Simulation summary

Crystal, Symmetry, System, Theory, Result
K2Hf2O5, Pnna, at 300 K, r2SCAN, phonon frequency below which 50% of the heat is carried for a grain size of 100 nm 62 cm⁻¹; phonon frequency below which 90% of the heat is carried for a grain size of 100 nm 420 cm⁻¹
AuGaSe2, Cc, at 300 K, r²SCAN+rVV10, phonon frequency below which 50% of the heat is carried for a grain size of 100 nm 32 cm⁻¹; phonon frequency below which 90% of the heat is carried for a grain size of 100 nm 159 cm⁻¹
Lu2Si2O7, P43212, at 600 K, r2SCAN, phonon frequency below which 50% of the heat is carried for a grain size of 100 nm 66 cm⁻¹; phonon frequency below which 90% of the heat is carried for a grain size of 100 nm 146 cm⁻¹
strontium titanium oxide (SrTiO3), P2_1/m, at 300 K, r2SCAN, phonon frequency below which 50% of the heat is carried for a grain size of 100 nm 86 cm⁻¹; phonon frequency below which 90% of the heat is carried for a grain size of 100 nm 402 cm⁻¹
AgZnRhF6, P-31c, at 300 K, r2SCAN, phonon frequency below which 50% of the heat is carried for a grain size of 100 nm 50 cm⁻¹; phonon frequency below which 90% of the heat is carried for a grain size of 100 nm 171 cm⁻¹
neodymium tantalate (NdTaO4), C2/c, at 300 K, r2SCAN, phonon frequency below which 50% of the heat is carried for a grain size of 100 nm 86 cm⁻¹; phonon frequency below which 90% of the heat is carried for a grain size of 100 nm 367 cm⁻¹
Ca2NiCoSi4O12, C2, at 300 K, r²SCAN+U, phonon frequency below which 50% of the heat is carried for a grain size of 100 nm 118 cm⁻¹; phonon frequency below which 90% of the heat is carried for a grain size of 100 nm 317 cm⁻¹
Ba4Nb2WO12, R3m, at 600 K, r2SCAN, phonon frequency below which 50% of the heat is carried for a grain size of 100 nm 58 cm⁻¹; phonon frequency below which 90% of the heat is carried for a grain size of 100 nm 324 cm⁻¹
Ti3SeCl7, P3, at 600 K, r²SCAN+U+rVV10, phonon frequency below which 50% of the heat is carried for a grain size of 100 nm 46 cm⁻¹; phonon frequency below which 90% of the heat is carried for a grain size of 100 nm 118 cm⁻¹
RhPTe, P213, at 600 K, r2SCAN, phonon frequency below which 50% of the heat is carried for a grain size of 100 nm 82 cm⁻¹; phonon frequency below which 90% of the heat is carried for a grain size of 100 nm 141 cm⁻¹
Cu2CdSnTe3S, Cm, at 300 K, r²SCAN+rVV10, phonon frequency below which 50% of the heat is carried for a grain size of 100 nm 37 cm⁻¹; phonon frequency below which 90% of the heat is carried for a grain size of 100 nm 78 cm⁻¹
lutetium calcium oxyborate (Ca4LuO(BO3)3), Cm, at 300 K, r2SCAN, phonon frequency below which 50% of the heat is carried for a grain size of 100 nm 87 cm⁻¹; phonon frequency below which 90% of the heat is carried for a grain size of 100 nm 285 cm⁻¹
NaBaP3O9, P2_12_12_1, at 600 K, r2SCAN, phonon frequency below which 50% of the heat is carried for a grain size of 100 nm 39 cm⁻¹
SmBS3, Pna21, at 300 K, r2SCAN, phonon frequency below which 50% of the heat is carried for a grain size of 100 nm 43 cm⁻¹; phonon frequency below which 90% of the heat is carried for a grain size of 100 nm 106 cm⁻¹
RbEuSiS4, P212121, at 600 K, r²SCAN+rVV10, phonon frequency below which 50% of the heat is carried for a grain size of 100 nm 31 cm⁻¹; phonon frequency below which 90% of the heat is carried for a grain size of 100 nm 66 cm⁻¹
MgTiN2, Pnma, at 300 K, r2SCAN, phonon frequency below which 50% of the heat is carried for a grain size of 100 nm 153 cm⁻¹; phonon frequency below which 90% of the heat is carried for a grain size of 100 nm 331 cm⁻¹
SrPdTeO6, P312, at 300 K, r2SCAN, phonon frequency below which 50% of the heat is carried for a grain size of 100 nm 88 cm⁻¹; phonon frequency below which 90% of the heat is carried for a grain size of 100 nm 275 cm⁻¹
Mg6TiO8, Fm-3m, at 600 K, r2SCAN, phonon frequency below which 50% of the heat is carried for a grain size of 100 nm 140 cm⁻¹; phonon frequency below which 90% of the heat is carried for a grain size of 100 nm 392 cm⁻¹
lanthanum indate (LaInO3), P2_1/m, at 600 K, r2SCAN, phonon frequency below which 50% of the heat is carried for a grain size of 100 nm 66 cm⁻¹; phonon frequency below which 90% of the heat is carried for a grain size of 100 nm 221 cm⁻¹
HfZr2Ni4Bi2Sb2, I-42m, at 300 K, r2SCAN, phonon frequency below which 50% of the heat is carried for a grain size of 100 nm 61 cm⁻¹; phonon frequency below which 90% of the heat is carried for a grain size of 100 nm 140 cm⁻¹
CdSb2O6, P-31m, at 600 K, r2SCAN, phonon frequency below which 50% of the heat is carried for a grain size of 100 nm 83 cm⁻¹; phonon frequency below which 90% of the heat is carried for a grain size of 100 nm 318 cm⁻¹
Pd2Sc2O7, Fd-3m, at 600 K, r2SCAN, phonon frequency below which 50% of the heat is carried for a grain size of 100 nm 87 cm⁻¹; phonon frequency below which 90% of the heat is carried for a grain size of 100 nm 265 cm⁻¹
FeSO3, R-3, at 300 K, r²SCAN+U, phonon frequency below which 50% of the heat is carried for a grain size of 100 nm 55 cm⁻¹; phonon frequency below which 90% of the heat is carried for a grain size of 100 nm 163 cm⁻¹
BaErCuSe3, Cmcm, at 600 K, r²SCAN+rVV10, phonon frequency below which 50% of the heat is carried for a grain size of 100 nm 46 cm⁻¹; phonon frequency below which 90% of the heat is carried for a grain size of 100 nm 109 cm⁻¹
double perovskite Ca2CoTeO6, -, at 600 K, r²SCAN+U, phonon frequency below which 50% of the heat is carried for a grain size of 100 nm 84 cm⁻¹; phonon frequency below which 90% of the heat is carried for a grain size of 100 nm 251 cm⁻¹
Ca3TeS2, P-3m1, at 300 K, r²SCAN+rVV10, phonon frequency below which 50% of the heat is carried for a grain size of 100 nm 105 cm⁻¹; phonon frequency below which 90% of the heat is carried for a grain size of 100 nm 194 cm⁻¹
SrMgZnF6, P-31c, at 300 K, r2SCAN, phonon frequency below which 50% of the heat is carried for a grain size of 100 nm 60 cm⁻¹; phonon frequency below which 90% of the heat is carried for a grain size of 100 nm 156 cm⁻¹
molybdenum sulfide selenide (MoSeS), P-3m1, at 300 K, r²SCAN+rVV10, phonon frequency below which 50% of the heat is carried for a grain size of 100 nm 97 cm⁻¹; phonon frequency below which 90% of the heat is carried for a grain size of 100 nm 156 cm⁻¹
Cs3Fe2Br9, P6_3/mmc, at 300 K, r²SCAN+U+rVV10, phonon frequency below which 50% of the heat is carried for a grain size of 100 nm 25 cm⁻¹; phonon frequency below which 90% of the heat is carried for a grain size of 100 nm 58 cm⁻¹
Ca3IrN3, Cmcm, at 300 K, r2SCAN, phonon frequency below which 50% of the heat is carried for a grain size of 100 nm 80 cm⁻¹; phonon frequency below which 90% of the heat is carried for a grain size of 100 nm 228 cm⁻¹
MnIn2Cr2S6, C2/m, at 300 K, r2SCAN, phonon frequency below which 50% of the heat is carried for a grain size of 100 nm 56 cm⁻¹; phonon frequency below which 90% of the heat is carried for a grain size of 100 nm 159 cm⁻¹
SrTiGeO5, P21/c, at 300 K, r2SCAN, phonon frequency below which 50% of the heat is carried for a grain size of 100 nm 92 cm⁻¹; phonon frequency below which 90% of the heat is carried for a grain size of 100 nm 349 cm⁻¹